DFT results

Formula & Symmetry & Theory & Lowest Γ-point phonon frequency excluding acoustic modes (imaginary reported as negative) [cm-1] \\
\hline
monoclinic Te2I & C2/m & PET-OMat-S+D3(BJ) (machine-learned potential) & 30.89 \\